First-principles data

According to r2SCAN, Ga7Ir3 [Im-3m] has a wavelength (dip in reflectance) of 550 nm and a reflectance (dip in reflectance) of 28 %.